Simulation summary

| compound | space group | functional | result |
|---|---|---|---|
| AsC3Ti4 | R-3m | PBEsol | unit cell volume (hexagonal axes) 275.4 Å³; number of atoms in the cell 24 |
| S2Sn | R-3m | vdW-DF-C09 | volume of the unit cell (hexagonal axes, Z = 9) 606.3 Å³ |